Calculated properties

When a neutral F interstitial in Ga5AlAs3Sb3 (Cm) (36-atom cell, from the pure elements) is calculated with vdW-DF-cx (remark: doubtful: it includes the strain energy of another functional's geometry), the formation enthalpy is -2.83 eV. We ran DFT-PBEsol on a neutral Al vacancy (site 1 of 2) in Nb12Al3Sn (Pmmm) (32-atom cell, from the pure elements) and found that its formation enthalpy is 4.01 eV. We ran DFT-r2SCAN on the V_B⁰ defect in SrZnB2O5 (C2) (27-atom simulation cell, with respect to the elemental phases) and found that its formation enthalpy is 8.80 eV. When the Si_i⁰ defect in La2Pt4AlSi3 (C222) (30-atom simulation cell, with respect to the elemental phases) is calculated with GAM (remark: doubtful: it includes the strain energy of another functional's geometry), the formation enthalpy is 1.78 eV. We ran r2SCAN+SOC on the C_i⁰ defect in BaGa (I4/mmm) (64-atom supercell, Ba-rich conditions) (remark: doubtful: it includes the strain energy of another functional's geometry) and found that its formation enthalpy is 1.26 eV. We ran DFT-PBEsol on the V_N⁰ defect (site 4 of 8) in Sc2InAl5N8 (Pm) (32-atom simulation cell, with respect to the elemental phases) and found that its formation enthalpy is 4.63 eV. We ran PET-OMat-S (machine-learned potential) on a neutral Mn-on-Y antisite (site 4 of 4) in Y4MnGe8 (Pmm2) (26-atom cell, from the pure elements) and found that its formation enthalpy is 3.42 eV. When a neutral In vacancy (site 1 of 3) in Ca2CoIn8 (P4/mmm) (33-atom cell, from the pure elements) is calculated with DFT-PBEsol (remark: doubtful), the formation enthalpy is 0.92 eV.